DFT results

* Hg3ZrTe2Cl6 in P21/c: AMSET (on r2SCAN's bands) electron mobility in the photodiode 3.3 cm² V⁻¹ s⁻¹, hole mobility in the photodiode 0.8 cm² V⁻¹ s⁻¹
* chalcopyrite MgGeAs<sub>2</sub>, wavelength: 670, thickness: 2500, diameter: 30, bias: 5, gap: HSE06, bands: semilocal, hole mobility: 130: AMSET (on r2SCAN's bands) (remark: with an input set by hand) electron mobility in the photodiode 2227.1 cm² V⁻¹ s⁻¹